| crystal | symmetry | functional | volume-specific absorption cross-section σ$_{abs}$/V of a small sphere in H₂O (400–700 nm) [μm²/μm³] | volume-specific absorption cross-section σ$_{abs}$/V of a small sphere in H₂O (700–1350 nm) [μm²/μm³] |
|---|---|---|---|---|
| LiPdGa | P-3m1 | r²SCAN | 28 | 4.1 |
| CaRhIr$_2$B$_2$ | Cmmm | r²SCAN | 14 | 7.6 |
| BaAu$_6$Si$_2$ | P4/mmm | r²SCAN | 17 | 5.0 |
| LaRh4Cu | P-6m2 | r²SCAN | 13 | 3.6 |
| Pd$_4$PtZn$_5$ | P4/mmm | r²SCAN | 24 | 5.2 |
| Pt$_2$GaSn | P2$_1$/m | r²SCAN | 17 | 7.1 |
| YAu | Cmcm | r²SCAN | 32 | 5.1 |
| ZrAs2 | Pnma | r²SCAN | 7.8 | 3.4 |
| La$_2$IrGa$_{10}$ | I4/mmm | r²SCAN | 12 | 4.4 |
| LaAlGe | I41md | r²SCAN | 14 | 5.6 |
| FeNi$_2$Zn | Cmmm | r²SCAN | 14 | 6.1 |
| Fe$_5$Pt$_4$ | I4/mmm | r²SCAN | 12 | 4.6 |
| PtTe$_2$Se$_2$ | C2/m | r2SCAN+rVV10 | 17 | 4.4 |
| CuAgAu$_2$ | I4/mmm | r²SCAN | 31 | 0.98 |
| Pt$_{14}$AgSb | Cmmm | r²SCAN | 15 | 2.2 |
| Hf$_2$NbAg | P4/mmm | r²SCAN | 17 | 5.2 |